DFT results

| formula | space group | method | result |
|---|---|---|---|
| Nb3Mo2CrC6 | C2/m, No. 12 | PBEsol | net magnetic moment 0.07 μB per atom |
| La3RuAl | P-1 | r2SCAN | interband ε2 (3 eV) 15; interband ε2 (5 eV) 7.4 |